zinc-blende AlP (F-43m): theory against experiment

Debye temperature: calculated: GGA-PBE 543.6 K; rVV10 545 K; PBE0 566 K; HSE 565 K; TPSS 549.4 K; PET-OMat-S+D3(BJ) (machine-learned potential) 544.4 K; PET-OMAD-S+D3(BJ) (machine-learned potential) 515.1 K; vdW-DF3-opt2 538 K; PBEsol+D3(BJ) 532.3 K; MACE-MPA-0 (machine-learned potential) 529.1 K; optB88-vdW 546 K; CHGNet 0.3.0 (machine-learned potential) 220.1 K; PBEsol+D3 530.7 K; BEEF-vdW 550 K | lab: 687 K (300 K)
Density: calculated: r²SCAN 2.34 g/cm³; HSEsol 2.37 g/cm³; GGA-PBEsol 2.351 g/cm³; r2SCAN+rVV10 2.35 g/cm³; GGA-PBE 2.306 g/cm³; HSE06+D3 2.42 g/cm³; vdW-DF3-opt2 2.33 g/cm³; r2SCANh 2.35 g/cm³; LDA 2.396 g/cm³; LAK 2.31 g/cm³; HSE 2.34 g/cm³; B3LYP 2.29 g/cm³ | lab: 2.4 g/cm³ (cubic, 300 K)
Cohesive energy: calculated: r²SCAN 4.23 eV/atom; AFQMC 4.306 eV/atom; diffusion Monte Carlo, on the r2SCAN structure 4.19 eV/atom; RPA, on the r2SCAN structure 4.1 eV/atom; diffusion Monte Carlo on cohesion (with LDA's fixed nodes) 4.2 eV/atom; r2SCAN+rVV10 4.37 eV/atom; the RPA on formation and cohesion (on r2SCAN's orbitals) 4.1 eV/atom; AFQMC, on the r2SCAN structure 4.32 eV/atom; AFQMC on cohesion (with the RPA's size correction) 4.31 eV/atom | lab: 198 kcal/mol, or 4.293 eV per atom; 198 kcal/mol, or 4.29 eV per atom (zincblende)
Entropy at 300 K: calculated: LDA 42 J/(K mol AlP); PET-OMAD-S (machine-learned potential) 43 J/(K mol AlP); GGA-PBEsol 42.46 J/(K mol AlP); GGA-PBE 42.28 J/(K mol AlP) | lab: 47.3 J/(mol K) (standard entropy, zincblende, 298.15 K)
Formation energy: calculated: GGA-PBEsol -0.576 eV/atom; LDA -0.606 eV/atom; OFR2 -0.665 eV/atom; revPBE -0.629 eV/atom; r2SCAN+rVV10 -0.729 eV/atom; PET-OMAD-S+D3(BJ) (machine-learned potential) -0.512 eV/atom; GGA-PBE -0.637 eV/atom; r²SCAN -0.748 eV/atom; PBE+D3(BJ) -0.611 eV/atom; MS2 -0.765 eV/atom; HSE -0.739 eV/atom; PBE0 -0.754 eV/atom; r2SCAN0 -0.804 eV/atom; the RPA on formation and cohesion (on r2SCAN's orbitals) -0.82 eV/atom | lab: -39.8 kcal/mol, or -0.863 eV/atom (formation enthalpy, 298 K)